First-principles data

NbW3Se8 in Imm2
functional: GFN1-xTB (tight binding)
cell volume V: 443.4 Å³
number of atoms in the cell: 24
volume per atom: 18.47 Å³

Fe11Co2Rh3 in Pm-3m
functional: r2SCAN meta-GGA
unit cell volume: 195.8 Å³
number of atoms in the cell: 16
volume per atom: 12.24 Å³